Calculated properties

| Compound | Symmetry | System | Functional | Remark | Result |
|---|---|---|---|---|---|
| Al3Mn | P4_2/mnm | +0.8% isotropic strain within the (001) plane | PBEsol+DMFT | - | largest lasting moment of a d shell in the paramagnet 0.810 μB; largest instantaneous moment of a d shell 2.012 μB; mass enhancement of the quasiparticles 1.885 |
| B11 AgTi | P4/nmm | - | PBEsol+DMFT | - | largest lasting moment of a d shell in the paramagnet 0.086 μB; largest instantaneous moment of a d shell 1.674 μB; mass enhancement of the quasiparticles 1.131 |
| TiC | P-6m2 | - | PBEsol+DMFT | - | largest lasting moment of a d shell in the paramagnet 0.000 μB; largest instantaneous moment of a d shell 1.509 μB; mass enhancement of the quasiparticles 1.054 |
| V2TaS4Se2 | P3m1 | - | PBEsol+DMFT | - | largest lasting moment of a d shell in the paramagnet 0.559 μB; largest instantaneous moment of a d shell 1.833 μB; mass enhancement of the quasiparticles 1.429 |
| GaCu2Mn | Fm-3m | (110) face, 4.1 Å thick film | PBEsol+DMFT | - | largest lasting moment of a d shell in the paramagnet 3.812 μB; largest instantaneous moment of a d shell 3.896 μB |
| Ti2VSi2C5 | P3m1 | fixed NbTi2Si2C5 cell | PBEsol+DMFT | - | largest lasting moment of a d shell in the paramagnet 0.429 μB; largest instantaneous moment of a d shell 1.724 μB; mass enhancement of the quasiparticles 1.235 |
| Na2NbVS4 | P-6m2 | - | PBEsol+DMFT | - | largest lasting moment of a d shell in the paramagnet 0.209 μB; largest instantaneous moment of a d shell 1.875 μB |
| Ti2TaSr3O9 | P-3m1 | - | PBEsol+DMFT | - | largest lasting moment of a d shell in the paramagnet 0.166 μB; largest instantaneous moment of a d shell 1.247 μB |
| IrCr2 | Cmcm | -3% isotropic strain within the (001) plane | PBEsol+DMFT | - | largest lasting moment of a d shell in the paramagnet 0.463 μB; largest instantaneous moment of a d shell 2.096 μB; mass enhancement of the quasiparticles 1.401 |
| Al2Rh4FeIn | P4/mmm | - | PBEsol+DMFT | not the ground state | largest lasting moment of a d shell in the paramagnet 2.987 μB; largest instantaneous moment of a d shell 3.109 μB |
| K2BaMnV2O8 | P-3m1 | +2% biaxial strain in the (11-20) plane, other dimensions held | PBEsol+DMFT | - | largest lasting moment of a d shell in the paramagnet 4.792 μB; largest instantaneous moment of a d shell 4.814 μB |
| C10H24N2NiO6 | C2 | - | PBEsol+DMFT | - | largest lasting moment of a d shell in the paramagnet 1.853 μB; largest instantaneous moment of a d shell 1.892 μB |
| AlCoIrMn | F-43m | - | PBEsol+DMFT | - | largest lasting moment of a d shell in the paramagnet 3.495 μB; largest instantaneous moment of a d shell 3.674 μB |
| MnPt4Fe5 | P4/mmm | - | PBEsol+DMFT | - | largest lasting moment of a d shell in the paramagnet 3.501 μB; largest instantaneous moment of a d shell 3.686 μB |
| Y2FeGa6 | - | (111) film, about 15 Å thick (on the ordered crystal's own axes), with In for the outermost Ga | PBEsol+DMFT | - | largest lasting moment of a d shell in the paramagnet 1.777 μB; largest instantaneous moment of a d shell 2.271 μB |
| MoCs2Cl4IBr | I4mm | - | PBEsol+DMFT | - | largest lasting moment of a d shell in the paramagnet 1.909 μB; largest instantaneous moment of a d shell 2.322 μB |
| CoIrLaP2 | I-4m2 | neutral carbon interstitial (C_i), calculated in a cell of 25 atoms | PBEsol+DMFT | - | largest lasting moment of a d shell in the paramagnet 0.257 μB; largest instantaneous moment of a d shell 1.404 μB |
| Ni9Zn2Sb | P4/mmm | - | PBEsol+DMFT | - | largest lasting moment of a d shell in the paramagnet 0.288 μB; largest instantaneous moment of a d shell 1.010 μB |
| Ru2CaBGe2 | P4/mmm | - | PBEsol+DMFT | - | largest lasting moment of a d shell in the paramagnet 0.064 μB; largest instantaneous moment of a d shell 1.434 μB; mass enhancement of the quasiparticles 1.065 |
| Cr5CuSe8 | F-43m | -2.4% isotropic strain within the (001) plane | PBEsol+DMFT | - | largest lasting moment of a d shell in the paramagnet 3.861 μB; largest instantaneous moment of a d shell 4.021 μB |
| Au4MnHf | C2/m | applied [010]–[100] shear of +4.5% | PBEsol+DMFT | - | largest lasting moment of a d shell in the paramagnet 3.934 μB; largest instantaneous moment of a d shell 4.016 μB |
| PtIr2Fe | - | (100)-oriented slab, thickness t ≈ 8 Å | PBEsol+DMFT | - | largest lasting moment of a d shell in the paramagnet 2.692 μB; largest instantaneous moment of a d shell 2.881 μB |
| Ti5Co6Zn | Immm | (001) surface, 6.2 Å film | PBEsol+DMFT | - | largest lasting moment of a d shell in the paramagnet 0.166 μB; largest instantaneous moment of a d shell 1.647 μB; mass enhancement of the quasiparticles 1.329 |
| RhLiRb2F6 | Fm-3m | - | PBEsol+DMFT | - | largest lasting moment of a d shell in the paramagnet 0.015 μB; largest instantaneous moment of a d shell 0.790 μB |
| W4NbZr | F-43m | - | PBEsol+DMFT | - | largest lasting moment of a d shell in the paramagnet 0.052 μB; largest instantaneous moment of a d shell 1.745 μB; mass enhancement of the quasiparticles 1.021 |
| TlGaFe6 | P4/mmm | - | PBEsol+DMFT | - | largest lasting moment of a d shell in the paramagnet 2.066 μB; largest instantaneous moment of a d shell 2.454 μB |
| γ-MnS | P63mc | at 2 GPa | PBEsol+DMFT | not the ground state | largest lasting moment of a d shell in the paramagnet 4.399 μB; largest instantaneous moment of a d shell 4.453 μB |
| AgCo2Sc | P4/mmm | - | PBEsol+DMFT | - | largest lasting moment of a d shell in the paramagnet 0.697 μB; largest instantaneous moment of a d shell 1.506 μB; mass enhancement of the quasiparticles 2.228 |
| chalcopyrite ZnSiAs2 | I-42d | Ni substituting for Si, 1 in 10 | PBEsol+DMFT | - | largest lasting moment of a d shell in the paramagnet 0.077 μB; largest instantaneous moment of a d shell 0.842 μB |
| CuCoRuTi3 | I4/mmm | +1.5% (001) biaxial strain, out-of-plane dimension fixed | PBEsol+DMFT | - | largest lasting moment of a d shell in the paramagnet 0.576 μB; largest instantaneous moment of a d shell 1.637 μB; mass enhancement of the quasiparticles 1.510 |
| Sn3NbS2Se6 | P3m1 | - | PBEsol+DMFT | - | largest lasting moment of a d shell in the paramagnet 0.348 μB; largest instantaneous moment of a d shell 1.718 μB; mass enhancement of the quasiparticles 1.252 |
| Co4FeRe3 | I4/mmm | - | PBEsol+DMFT | - | largest lasting moment of a d shell in the paramagnet 1.122 μB; largest instantaneous moment of a d shell 2.045 μB; mass enhancement of the quasiparticles 1.789 |